DFT results

| formula | space group | theory | remark | K/μ | speed of longitudinal sound waves [km s⁻¹] | transverse wave speed c$_{T}$ [km s⁻¹] | v$_{m}$ [km s⁻¹] | Debye temperature [K] | minimum lattice thermal conductivity [W/m-K] |
|---|---|---|---|---|---|---|---|---|---|
| VOSe | P3m1 | r2SCAN+rVV10 | metallic, and in good metals electrons carry most of the heat | 2.66 | 3.97 | 1.99 | 2.23 | 266 | 0.71 |
| Al(TeO$_{3}$)F | P2$_{1}$/c | r2SCAN | - | 1.52 | 5.78 | 3.42 | 3.79 | 491 | 1.3 |
| LiCa2IO6 | P21/c | r2SCAN | - | 1.80 | 6.02 | 3.40 | 3.78 | 496 | 1.4 |
| Y2AuGa8 | P4/mmm | r2SCAN | metallic, and in good metals electrons carry most of the heat | 2.38 | 4.05 | 2.10 | 2.35 | 262 | 0.64 |
| Ag$_{7}$CoF$_{12}$ | P$\bar{1}$ | r2SCAN+U | - | 4.38 | 3.37 | 1.41 | 1.60 | 198 | 0.60 |
| ZrNi$_{12}$B$_{6}$ | R$\bar{3}$m | r2SCAN | metallic, and in good metals electrons carry most of the heat | 2.47 | 6.79 | 3.48 | 3.90 | 546 | 1.7 |
| Ba5SrMg6 | Immm | r2SCAN | metallic, and in good metals electrons carry most of the heat | 1.54 | 3.22 | 1.90 | 2.10 | 182 | 0.33 |
| SnSiS$_{3}$ | P2$_{1}$/c | r2SCAN+rVV10 | - | 1.42 | 3.44 | 2.07 | 2.29 | 236 | 0.51 |
| Zr$_{2}$GeAsTe$_{2}$ | P$\bar{4}$m2 | r2SCAN+rVV10 | metallic, and in good metals electrons carry most of the heat | 1.37 | 3.75 | 2.28 | 2.52 | 262 | 0.56 |
| Mn$_{3}$P | I$\bar{4}$ | r2SCAN | metallic, and in good metals electrons carry most of the heat | 1.24 | 5.10 | 3.18 | 3.50 | 442 | 1.1 |
| MnRu$_{5}$Si$_{4}$ | P4/mmm | r2SCAN | metallic, and in good metals electrons carry most of the heat | 2.28 | 6.69 | 3.52 | 3.94 | 504 | 1.4 |
| La$_{3}$AgC | C2/m | r2SCAN | - | 2.59 | 3.09 | 1.56 | 1.75 | 172 | 0.38 |
| Cs$_{5}$GeP$_{3}$ | Pnma | r2SCAN+rVV10 | - | 2.24 | 2.66 | 1.41 | 1.57 | 141 | 0.28 |
| Ni6Zn2C | P4/mmm | r2SCAN | metallic, and in good metals electrons carry most of the heat | 2.29 | 6.08 | 3.20 | 3.57 | 484 | 1.4 |
| Sr$_{2}$MgPd$_{4}$Zn$_{3}$ | P$\bar{4}$m2 | r2SCAN | metallic, and in good metals electrons carry most of the heat | 3.06 | 4.01 | 1.91 | 2.15 | 236 | 0.59 |
| Pr$_{3}$CCl$_{5}$ | C2/c | r2SCAN+rVV10 | - | 2.33 | 3.76 | 1.97 | 2.20 | 221 | 0.49 |
| CaY$_{3}$Mn$_{4}$O$_{12}$ | Pm | r2SCAN+U | metallic, and in good metals electrons carry most of the heat | 2.52 | 7.14 | 3.63 | 4.07 | 544 | 1.6 |
| NiC$_{8}$H$_{12}$S$_{4}$ | P$\bar{1}$ | r2SCAN+rVV10 | - | 1.88 | 3.39 | 1.89 | 2.10 | 283 | 0.81 |
| Ti$_{6}$RuTe$_{2}$ | P$\bar{6}$2m | r2SCAN | metallic, and in good metals electrons carry most of the heat | 2.20 | 5.59 | 2.97 | 3.32 | 379 | 0.94 |
| La$_{3}$ScS$_{6}$ | Pnnm | r2SCAN | - | 2.00 | 5.24 | 2.87 | 3.20 | 332 | 0.74 |
| LaIr4In2Ge4 | I-42m | r2SCAN | metallic, and in good metals electrons carry most of the heat | 2.48 | 4.59 | 2.35 | 2.63 | 293 | 0.72 |
| La$_{2}$Zn$_{2}$Ga | C2/m | r2SCAN | metallic, and in good metals electrons carry most of the heat | 2.07 | 3.64 | 1.98 | 2.20 | 226 | 0.50 |
| HfTi2CuN | P4/mmm | r2SCAN | metallic, and in good metals electrons carry most of the heat | 1.88 | 6.05 | 3.38 | 3.76 | 460 | 1.2 |
| LiY(CN2)2 | Pbcn | r2SCAN | - | 2.62 | 4.65 | 2.34 | 2.62 | 331 | 0.93 |
| Y$_{2}$Pd$_{3}$ | Immm | r2SCAN | metallic, and in good metals electrons carry most of the heat | 3.59 | 4.24 | 1.91 | 2.15 | 234 | 0.60 |
| Ta$_{5}$Nb | Cmmm | r2SCAN | metallic, and in good metals electrons carry most of the heat | 3.24 | 4.28 | 2.00 | 2.25 | 256 | 0.67 |
| Mo4CrSi3 | I4/mcm | r2SCAN | metallic, and in good metals electrons carry most of the heat | 1.77 | 7.22 | 4.10 | 4.56 | 565 | 1.5 |
| Sr$_{2}$Pt$_{3}$Ga$_{4}$Sn | P$\bar{4}$m2 | r2SCAN | metallic, and in good metals electrons carry most of the heat | 4.08 | 3.62 | 1.55 | 1.76 | 191 | 0.50 |
| ScAsO$_{3}$ | R3m | r2SCAN | - | 2.86 | 5.97 | 2.92 | 3.27 | 399 | 1.1 |
| Rh$_{3}$IrGa$_{4}$ | P4/mmm | r2SCAN | metallic, and in good metals electrons carry most of the heat | 3.31 | 5.08 | 2.36 | 2.66 | 331 | 0.96 |
| 6H-Ba$_{3}$Cr$_{2}$WO$_{9}$ | P6$_{3}$/mmc | r2SCAN+U | - | 1.62 | 6.02 | 3.50 | 3.88 | 489 | 1.3 |
| Ti$_{4}$NbZn$_{3}$ | Pmmm | r2SCAN | metallic, and in good metals electrons carry most of the heat | 2.26 | 5.53 | 2.91 | 3.26 | 386 | 1.0 |